Computed values

Formula; Space group; Theory; Remark; Result
Pt9Al2In; P-3m1, trigonal; PBEsol; -; "volume of the conventional unit cell (12 atoms) 180.2 Å³; volume per atom 15.02 Å³"
Ba2ZnWO6; Fm-3m; HSE06; -; volume of the conventional unit cell (Z = 4) 535.6 Å³
HfZr2TiFe6Al2; P3m1, trigonal; r2SCAN; -; "volume of the conventional unit cell 177.1 Å³; number of formula units Z 1"
Sr4Ti3GeO12; Im-3m, cubic; r2SCAN; -; "volume of the conventional unit cell (Z = 2) 467.2 Å³; volume per atom 11.68 Å³"
double perovskite Ca2ScNbO6; -; r2SCANh; -; "volume of the conventional unit cell 242.2 Å³; number of formula units Z 2"
YbRuSe3; Pnma, orthorhombic; r2SCAN; -; volume of the conventional unit cell (Z = 4) 414.8 Å³
KGeCl2F; P21/m; r2SCAN+rVV10; -; "volume of the conventional unit cell 269.3 Å³; number of formula units Z 2; volume per atom 26.93 Å³"
Sr3Pt4Ga4; Immm, orthorhombic; r2SCAN; -; "volume of the conventional unit cell 489.3 Å³; number of atoms in the cell 22; volume per atom 22.24 Å³"
Mg4GeS5; I4; HSE06; -; "volume of the conventional unit cell 362.4 Å³; number of atoms in the cell 20; volume per atom 18.12 Å³"
V3BC2; C2, monoclinic; r2SCAN; -; volume of the conventional unit cell (144 atoms) 1344 Å³
CuCdAlS3; Cm, monoclinic; r2SCAN; -; "volume of the conventional unit cell (Z = 2) 245.5 Å³; volume per atom 20.46 Å³"
TaV3Pd4; Fmm2, orthorhombic; PBEsol; -; "volume of the conventional unit cell 462.2 Å³; number of formula units Z 4"
CdInGaSnN4; Pc, monoclinic; r2SCAN+rVV10; -; "volume of the conventional unit cell 229.3 Å³; number of formula units Z 2; volume per atom 14.33 Å³"
InAuSb2; P3m1, trigonal; r2SCAN; doubtful; "volume of the conventional unit cell (Z = 1) 126.6 Å³; volume per atom 31.66 Å³"
LiGaGeSe4; I-4; r2SCAN+rVV10; -; volume of the conventional unit cell (Z = 2) 339.5 Å³
SbSe2; C2/m, monoclinic; r2SCAN+rVV10; -; "volume of the conventional unit cell 658.6 Å³; number of formula units Z 8"
ordered Na0.2Li0.8; I4/mmm, tetragonal; LDA; -; "volume of the conventional unit cell 218.0 Å³; number of atoms in the cell 10"
wadsleyite (Mg2SiO4); -; r2SCAN+rVV10; -; "volume of the conventional unit cell 534.2 Å³; number of formula units Z 8"
Cs2Cu(SeO4)2·4H2O; P21/c; r2SCAN; -; volume of the conventional unit cell (50 atoms) 668.5 Å³
Li2SO4; Cmcm; PBE; -; "volume of the conventional unit cell 285.3 Å³; number of atoms in the cell 28"
In3GaNAs3; R3m, rhombohedral; PET-OMat-S (machine-learned potential); -; "volume of the conventional unit cell (hexagonal axes) 603.4 Å³; number of atoms in the cell 24"
ScNi4Au; F-43m, cubic; HSE06; -; "volume of the conventional unit cell 309.3 Å³; number of formula units Z 4; volume per atom 12.89 Å³"
ordered CsMgAs0.5Sb0.5; P4mm, tetragonal; PET-MAD-S 1.6 (machine-learned potential); -; volume of the conventional unit cell (6 atoms) 200.5 Å³
WCrO6; P4/mmm, tetragonal; PBE; -; volume of the conventional unit cell (Z = 1) 104.4 Å³